First-principles data

## TlHg2LiSe3S (Cm, No. 8)
r2SCAN meta-GGA results
unit cell volume (16 atoms): 439.7 Å³